First-principles data

Q: What does HSE06 hybrid DFT give for MgPd2Sn (space group Fm-3m)?
A: The softest optical mode frequency at q = 0 (negative if unstable) is 96.32 cm-1.